Computed values

SrCo2Al3 (Cmcm, orthorhombic)
functional: r²SCAN
convex hull distance ΔE_hull: 121 meV/atom
crystal binding energy relative to isolated atoms: 3.99 eV/atom
density of states at the Fermi energy: 0.55 per eV per atom
bare Sommerfeld coefficient: 7.86 mJ/(mol K²)
calculated density: 4.54 g/cm³

TaRuCoCu (Pmmm, orthorhombic)
functional: PBEsol+DMFT
Sommerfeld coefficient γ: 22.220 mJ/(mol K²)

Co4Al3Si (P4/mmm, tetragonal), P = 2.5 GPa
functional: PBEsol+DMFT
Sommerfeld coefficient γ: 22.272 mJ/(mol K²)

Hf3Rh2Pd2 (C2/m, monoclinic)
functional: r²SCAN
convex hull distance ΔE_hull: 93 meV/atom
crystal binding energy relative to isolated atoms: 6.25 eV/atom
density of states at the Fermi energy: 0.49 per eV per atom
bare Sommerfeld coefficient: 7.98 mJ/(mol K²)
calculated density: 13.21 g/cm³
energy of formation including the spin-orbit interaction: -0.805 eV/atom